First-principles data

| Crystal | Symmetry | System | Theory | γ [mJ/(mol K²)] |
|---|---|---|---|---|
| orthorhombic ZrNb3Si2 | Fmm2 | -1% biaxial strain in the (010) plane | PBEsol+DMFT | 10.386 |